Computed values

When Hf2AgZn2 [P4/mbm] is calculated with r2SCAN+rVV10, the cell volume is 175.3 Å³ and the number of formula units Z is 2. When Al₂CaP₂ [R3̄m, rhombohedral] is calculated with r2SCAN+rVV10, the unit cell volume (hexagonal axes) is 317.6 Å³ and the number of formula units Z is 3. When Sr14(O2)15 [P-1] is calculated with r2SCAN meta-GGA, the unit cell volume (Z = 1) is 645.5 Å³ and the volume per atom is 14.67 Å³. We ran r2SCAN meta-GGA on ZrYSb₂ [R3̄m, rhombohedral] and found that its unit-cell volume (hexagonal axes) is 325.7 Å³, its number of atoms in the cell is 12 and its volume per atom is 27.14 Å³. We ran HSE12s+SOC on Bi₃Al₅Se₃ [Pmm2, orthorhombic] and found that its cell volume V is 329.6 Å³ and its number of atoms in the cell is 11. We ran MACE-MPA-0+D3(BJ) (machine-learned potential) on TiZrHfGeO₈ [I4̄, tetragonal] and found that its cell volume is 257.0 Å³ and its number of atoms in the cell is 24. We ran AM05 on LiTaO₃ (lithium tantalate) [R3̄c, rhombohedral] and found that its unit cell volume (hexagonal axes, 30 atoms) is 320.6 Å³. When Fe₃Cr₃Ge₂ [R32, rhombohedral] is calculated with PET-OMat-S (machine-learned potential), the volume of the conventional unit cell (hexagonal axes) is 284.6 Å³ and the number of atoms in the cell is 24. When PdCo [P4/nmm, tetragonal] is calculated with DFT-LDA, the unit cell volume (Z = 2) is 48.94 Å³. We ran PET-OMAD-S (machine-learned potential) on W₂CAl [R3̄m, rhombohedral] and found that its unit cell volume (hexagonal axes, Z = 3) is 156.6 Å³. We ran r2SCAN meta-GGA on AlSc₇N₈ [I4/mmm, tetragonal] and found that its volume of the conventional unit cell is 353.7 Å³, its number of formula units Z is 2 and its volume per atom is 11.05 Å³. We ran r2SCAN meta-GGA on AlCu₇ [Fm3̄m, cubic] and found that its unit cell volume (32 atoms) is 376.6 Å³ and its volume per atom is 11.77 Å³. We ran r2SCAN+rVV10 on Na2Y2Zr2N5 [P-3m1] and found that its cell volume (11 atoms) is 166.9 Å³. When CoPtO3 [Cmmm] is calculated with DFT (PBEsol), the unit cell volume (Z = 4) is 207.7 Å³. When ScInAl4N6 [Cm] is calculated with PET-MAD-S 1.6 (machine-learned potential), the unit-cell volume is 281.4 Å³, the number of atoms in the cell is 24 and the volume per atom is 11.73 Å³. When Pt₆SiGe₂ [P6̄, hexagonal] is calculated with DFT (PBEsol), the cell volume V (Z = 1) is 134.6 Å³.